formula  space group  case  theory  remark  result  expt.
Cs2KMnF6  No. 139  -  r2SCAN+U  -  bulk over shear modulus 2.11; longitudinal sound speed 3.87 km/s; transverse sound speed 2.09 km/s; mean sound speed 2.33 km/s; Debye temperature 263 K; minimum lattice thermal conductivity 0.64 W/(m K)  -
LiHg2Br5  No. 1  -  r2SCAN + SOC  -  valence spin splitting 87 meV; conduction spin splitting 0.00 meV  -
Rb4In2S5  No. 2  -  r2SCAN+rVV10  -  distance to the next valence band 0.13 eV  -
amorphous W49Zn29Al22  -  -  r2SCAN  a learned potential made the glass; some cells are partly ordered  harmonic heat capacity (500 K) 0.211 J/(g K); harmonic heat capacity (600 K) 0.213 J/(g K)  -
wolframite-type ScTaO4  P2/c  +1% uniaxial strain along [100]  PBEsol  -  static permittivity 23.8  -
glassy Al0.46Pb0.23Ge0.16Zr0.15O1.54  -  -  r2SCAN+rVV10  a learned potential made the glass; this method failed its lab check; its conductivities tend to be low  Allen-Feldman thermal conductivity (600 K) 0.796 W/(m K)  -
Y6Ir4AgAu  No. 139  at the lattice parameters of Y6Cu4AgAu  HSE06  -  calculated band gap 0.00 eV  -
Ca2VO4  No. 122  -  r2SCAN+U  without LO-TO splitting  top optical phonon 743 cm-1  -
Cs3NdAs2O6  No. 164  -  HSE06  4f levels left out  calculated least direct gap 4.39 eV  -
SrLa4Al5  No. 123  -  r2SCAN  metallic, and in good metals electrons carry most of the heat  bulk over shear modulus 1.69; longitudinal sound speed 4.23 km/s; transverse sound speed 2.43 km/s; mean sound speed 2.70 km/s; Debye temperature 264 K; minimum lattice thermal conductivity 0.54 W/(m K)  -
ordered In0.9375Ga0.0625S(101) slab  No. 6  -  r2SCAN+rVV10  -  surface energy 0.73 J/m2  -
Li4NiSbO6  No. 5  -  r2SCAN+U  -  volume 9.0 Å³/atom  -
IBr3  P-1  at 1 GPa  HLE17  -  calculated band gap 1.36 eV  -
Pm-3m VTc(111) on R-3m Ca2PI(0001)  -  -  r2SCAN+rVV10 with HSE06 band edges  this method failed a lab check: a barrier's change between two metals on one substrate  electron barrier 1.32 eV; hole barrier 1.00 eV  -
Ca2YNbO6  No. 12  -  r2SCAN  -  volume 13.3 Å³/atom  -
Hf6RhSe2  No. 189  -  r2SCAN  -  nearest neighbours (Hf–Rh) 2.61 Å; nearest neighbours (Hf–Se) 2.85 Å  -
elpasolite Cs2NaSbCl6  -  neutral interstitial Li, calculated in a cell of 30 atoms  HSE06  -  largest shift of a host atom 1.566 Å  -
LBO (LiB3O5)  -  T = 300 K  r2SCAN  -  lattice thermal conductivity within one 100 nm grain (a) 3.5 W/(m K); lattice thermal conductivity within one 100 nm grain (b) 3.5 W/(m K); lattice thermal conductivity within one 100 nm grain (c) 5.1 W/(m K)  -
Gd3ScO6  No. 148  T = 600 K  r2SCAN  -  lattice thermal conductivity 4.8 W/(m K); isotopically pure lattice thermal conductivity 4.8 W/(m K); lattice thermal conductivity in 100 nm grains 3.1 W/(m K); lattice thermal diffusivity 1.8 mm²/s; isochoric heat capacity 2.67 MJ/(m³ K); heat capacity weighted anharmonic linewidth percent of frequency 3.8  -
AuGaTe2  No. 1  -  r2SCAN+rVV10 shifted to the HSE06 gap  -  refractive index at long wavelengths 3.26; electronic permittivity 10.6; refractive index at 589 nm 4.19; birefringence at long wavelengths 0.600; birefringence at 589 nm 0.995; onset of direct absorption at 1 per μm 1.52 eV  -
VCl3  No. 148  -  SCAN  -  lattice constant a 6.107 Å; lattice constant c 17.836 Å  a = 6.045, c = 17.45 Å (X-ray diffraction)
InBSb2  No. 115  +1% uniaxial deformation along [100]  PBEsol  -  lowest optical phonon at the zone centre (negative if imaginary) 22.34 cm⁻¹  -
TiW2O8  No. 164  at the lattice parameters of HfW2O8  r2SCAN+D3(BJ)  -  lowest optical phonon at the zone centre (negative if imaginary) 66.12 cm⁻¹  -
CsPbBr3  No. 140  +0.8% equibiaxial strain in (110)  MACE-MPA-0 (machine-learned potential)  -  energy relative to the unstrained cell 0.699 meV/atom; mean in-plane stress, positive in tension 0.328 GPa  -